formula; symmetry; theory; result
NaVO2F2; P2/c; DFT (r2SCAN); "unit-cell volume 293.8 Å³; number of formula units Z 4"
Ga10Pb3GeO20; C2/m, no. 12; DFT (r2SCAN); "conventional cell volume 885.4 Å³; number of formula units Z 2; volume per atom 13.02 Å³"